First-principles data

We ran r2SCAN+rVV10 on cubic Yb(110) on top of cubic CdTe(110) (remark: this method failed a lab check: work of separation) and found that its work of interfacial separation is 1.84 J m⁻². When Os(0001) on SnO2-ended BaSnO3(001) (cubic perovskite structure) is calculated with r2SCAN+rVV10 (remark: this method failed a lab check: a work of adhesion's change between two substrates), the work of separation (WoS) is 2.40 J m⁻², the effective work of adhesion min(W_sep, 2γ_metal) is 2.40 J m⁻² and the contact angle is 110 deg. We ran r2SCAN+rVV10 on bct In(101) on top of body-centered cubic K(110), coincidence cell 3 and found that its work of interfacial separation is 0.720 J m⁻², its closest atomic contact across the interface is 3.40 angstrom and its junction contact potential is 1.55 eV. We ran r2SCAN+rVV10 on cubic InSb(110) on top of tetragonal HgCdTe₂(112) [zincblende (110)], coincidence cell 3 and found that its work of separation (WoS) is 0.87 J m⁻², its minimum atom–atom separation across the interface is 2.72 angstrom and its dipole at the interface is -0.19 eV. When cubic antiperovskite Ca₃PN(110) on top of tetragonal BaTiO₃(110) is calculated with r2SCAN+rVV10, the work of interfacial separation is 0.845 J m⁻², the closest atomic contact across the interface is 2.28 angstrom and the interfacial dipole energy is -1.65 eV. When P-4m2 InGaP2(001) [zincblende (100)] on Pnma Sr2Si(001) is calculated with r2SCAN+rVV10, the work of interfacial separation is 1.39 J m⁻², the closest atomic contact across the interface is 2.38 angstrom and the interfacial dipole energy is 2.13 eV. We ran r2SCAN+rVV10 on tetragonal KrF₂(112) on top of hexagonal WSe₂(0001) and found that its work of interfacial separation is 0.187 J m⁻², its closest atomic contact across the interface is 2.88 angstrom and its interfacial dipole energy is 1.00 eV. When hexagonal CrSb(10-11) on top of cubic ZnSe₂(100) is calculated with r2SCAN+rVV10 (remark: this method failed a lab check: work of separation), the work of interfacial separation is 1.83 J m⁻². When P-6m2 InSe(0001) on R-3m NaInSe2(01-12) is calculated with r2SCAN+rVV10, the work of interfacial separation is 0.192 J m⁻², the closest atomic contact across the interface is 3.54 angstrom and the interfacial dipole energy is -0.0185 eV. We ran r2SCAN+rVV10 on antifluorite K₂S(110) on top of monoclinic As₂Se₃(010) and found that its work of interfacial separation is 0.398 J m⁻², its closest atomic contact across the interface is 2.32 angstrom and its interfacial dipole energy is -1.61 eV. When Ir(001) bonded to X1 oxyorthosilicate-type La₂SiO₅(100) is calculated with r2SCAN+rVV10 (remark: this method failed a lab check: a work of adhesion's change between two substrates), the work of separation (WoS) is 1.50 J m⁻², the effective work of adhesion min(W_sep, 2γ_metal) is 1.50 J m⁻² and the contact angle is 125 deg. When Bi(0001) bonded to ThH2-type Pt₂Si(101) is calculated with r2SCAN+rVV10, the work of separation (WoS) is 1.25 J m⁻², the effective work of adhesion min(W_sep, 2γ_metal) is 0.62 J m⁻², the contact angle is 0 deg and the interfacial separation is 2.12 angstrom.